Within HSE06, Al2Ge2O7 [C2/m, No. 12] is found to have a theoretical least direct gap of 5.79 eV, a density of 4.41 g/cm³ and an energy above competing phases of 112 meV/atom.
Within PBE, V3Sn [Pm-3n, No. 223] (on the lattice of V3Ge) is found to have a net magnetic moment of 0.00 μB per atom.
Within r2SCAN+rVV10, ZrIBr [R-3m] is found to have a volume of 27.8 Å³ per atom.
Within r²SCAN, TiNiSi-type MnCoGe is found to have a formation energy of -0.22 eV per atom.